At the r²SCAN+D4 level, B3 MgTe shows a cell volume V of 266.7 Å³ and a number of formula units Z of 4.

According to r²SCAN+D3(BJ)-ATM, AgCd (space group P4/mmm) has a unit cell volume of 36.89 Å³ and a number of formula units Z of 1.

According to DFT-r2SCAN, Mn6TbGe6 (space group P6/mmm) has a volume of the conventional unit cell of 189.7 Å³, a number of formula units Z of 1 and a volume per atom of 14.59 Å³.

According to SCC-DFTB (tight binding), 4H-Ag (space group P63/mmc) has a volume of the conventional unit cell (4 atoms) of 77.05 Å³ and a volume per atom of 19.26 Å³.

At the DFT-r2SCAN level, cubic TiBaO3 (space group Pm-3m) shows a unit-cell volume of 64.36 Å³ and a number of formula units Z of 1.

At the DFT-HSE06 level, Be4Pb2S3Se3 (space group P3m1) shows a cell volume V of 253.4 Å³, a number of atoms in the cell of 12 and a volume per atom of 21.12 Å³.

At the DFT-r2SCAN level, CoTaB2 (space group Pnma) shows a volume of the unit cell (Z = 4) of 150.2 Å³.

According to r²SCAN+SOC, AuK2Rb2ICl2 (space group P2/m) has a unit cell volume of 310.0 Å³ and a number of atoms in the cell of 8.